First-principles data

| crystal | space group | theory | result |
|---|---|---|---|
| RbNaAl<sub>2</sub>Te<sub>4</sub> (rubidium sodium aluminum telluride) | I422, No. 97 | r2SCAN+rVV10 | density 4.44 g/cm³; energy above competing phases 21 meV/atom; cohesive energy 3.30 eV/atom |
| YbIrIn<sub>5</sub> intermetallic | P4/mmm, No. 123 | r2SCAN meta-GGA | density 9.75 g/cm³; energy above competing phases -29 meV/atom; cohesive energy 3.48 eV/atom; states at Fermi level 0.37 per eV per atom |